Simulation summary

r2SCAN+U run on Ag3CrP2O8 (space group C2/m, No. 12) finished: m_h* at 4° from [10−1] = 3.2 m0, hole effective mass along the b axis = 7.0 m0, m_h* at 4° from [101] = 7.5 m0
r2SCAN+U run on HgMnSe2O8 (space group C2/m, No. 12) finished: m_h* at 10° from [10−1] = 1.8 m0, m_h* at 19° from [101] = 2.2 m0, hole effective mass along the b axis = 4.5 m0
r2SCAN+U run on MoVCaO6 (space group Cc, No. 9) finished: effective hole mass along a direction 8° from the a axis = 17 m0, hole effective mass along the b axis = 34 m0
r2SCAN run on ilmenite-type ZnSnO3 (space group R-3) finished: in-plane (ab) hole effective mass = 4.7 m0, m_h* (∥ c) = 2.2 m0
r2SCAN run on ReScLi2N4 (space group I212121, No. 24) finished: hole effective mass along the b axis = 1.6 m0, hole eff. mass (a direction) = 1.7 m0, m_h* (∥ c) = 2.1 m0
r2SCAN+rVV10 run on barium ditelluride (space group C2/c, No. 15) finished: effective hole mass along a direction 2° from the a axis = 0.61 m0, hole effective mass along the b axis = 1.6 m0, m_h* (2° from c*) = 4.3 m0
r2SCAN run on orthorhombic potassium aluminate finished: hole effective mass along the b axis = 4.3 m0, m_h* (∥ c) = 6.6 m0, hole eff. mass (a direction) = 12 m0
r2SCAN run on TlK3F4 (space group I4/mmm, No. 139) finished: in-plane (ab) hole effective mass = 0.54 m0, m_h* (∥ c) = 19 m0
r2SCAN+rVV10 run on H2SeBr6 (space group C2/c, No. 15) finished: hole eff. mass (a direction) = 1.2 m0, m_h* (⊥ ab plane) = 3.4 m0, hole effective mass along the b axis = 20 m0
r2SCAN+rVV10 run on TaC2H6TeCl5 (space group Cmc21, No. 36) finished: hole effective mass along the b axis = 0.96 m0, hole eff. mass (a direction) = 2.0 m0
r2SCAN+rVV10 run on Sn2MnS3 (space group Pnma, No. 62) finished: hole effective mass along the b axis = 0.18 m0, hole eff. mass (a direction) = 0.25 m0, m_h* (∥ c) = 3.0 m0
r2SCAN+rVV10 run on TlLi2CsCl6 (space group Cm, No. 8) finished: m_h* (5° from c*) = 2.3 m0, hole effective mass along the b axis = 3.0 m0, effective hole mass along a direction 5° from the a axis = 4.3 m0
r2SCAN run on Be2Rb2Si2O7 (space group Pnn2, No. 34) finished: m_h* (∥ c) = 3.3 m0, hole eff. mass (a direction) = 3.5 m0, hole effective mass along the b axis = 6.4 m0
r2SCAN+rVV10 run on ZrCs2Br4Cl2 (space group C2/m, No. 12) finished: hole effective mass along the b axis = 1.1 m0, valence-band hole effective mass at an angle of 2° to c = 4.0 m0, effective hole mass along a direction tilted 2° from the normal to the b–c plane = 47 m0
r2SCAN run on GdNaP4O12 (space group P21/c, No. 14) finished: m_h* (⊥ ab plane) = 4.2 m0, hole effective mass along the b axis = 11 m0
r2SCAN+rVV10 run on CsHoS2 (space group R-3m) finished: in-plane (ab) hole effective mass = 0.65 m0, m_h* (∥ c) = 4.8 m0
r2SCAN run on NdPrLa2O4Se3 (space group Amm2, No. 38) finished: hole eff. mass (a direction) = 0.21 m0, hole effective mass along the b axis = 1.7 m0, m_h* (∥ c) = 9.3 m0
r2SCAN run on BaGe2O2N2 (space group Pbcn, No. 60) finished: m_h* (∥ c) = 1.5 m0, hole eff. mass (a direction) = 1.8 m0, hole effective mass along the b axis = 3.0 m0
r2SCAN+rVV10 run on TmTbRb2Te4 (space group P2/m, No. 10) finished: hole eff. mass (a direction) = 0.37 m0, hole effective mass along the b axis = 0.37 m0, m_h* (⊥ ab plane) = 2.6 m0
r2SCAN+rVV10 run on Al2MgSe4 (space group R-3m, No. 166) finished: in-plane (ab) hole effective mass = 1.5 m0
r2SCAN+rVV10 run on Cs5AsS4Br2 (space group Amm2, No. 38) finished: hole eff. mass (a direction) = 1.3 m0
r2SCAN+U run on thallium cobalt trichloride (space group Pbca, No. 61) finished: hole effective mass along the b axis = 2.1 m0, hole eff. mass (a direction) = 4.3 m0, m_h* (∥ c) = 14 m0
r2SCAN run on magnesium arsenide (space group R-3c, No. 167) finished: in-plane (ab) hole effective mass = 2.0 m0, m_h* (∥ c) = 0.18 m0
r2SCAN+rVV10 run on C4H8N2O3 (space group P21/c, No. 14) finished: hole effective mass along the b axis = 12 m0, m_h* (4° from c*) = 14 m0, effective hole mass along a direction 4° from the a axis = 34 m0